DFT results

- CaMgGe2 (space group Pnma, No. 62): DFT-r2SCAN conventional cell volume 354.2 Å³, number of atoms in the cell 16, volume per atom 22.14 Å³
- InGa2N2Bi (space group P3m1, No. 156): DFT (LDA) conventional cell volume 107.7 Å³, number of atoms in the cell 6
- fluorite CdF2 (space group Fm-3m, No. 225): r2SCAN+D3(BJ) conventional cell volume (12 atoms) 155.1 Å³, volume per atom 12.92 Å³
- antiperovskite Mg3NP: DFT-HSE06 conventional cell volume 71.21 Å³, number of atoms in the cell 5
- CdScTeS (space group I4/mmm): DFT-r2SCAN conventional cell volume (16 atoms) 464.0 Å³
- AgInSe2 (space group R-3m, No. 166): PET-OMAD-S (machine-learned potential) conventional cell volume (hexagonal axes, 12 atoms) 260.0 Å³
- Tl2Sn2S3 (space group C2/m, No. 12): DFT-r2SCAN conventional cell volume 385.7 Å³, number of atoms in the cell 14
- CsKIn2Sb8 (space group P2): r2SCAN+rVV10 conventional cell volume (12 atoms) 461.4 Å³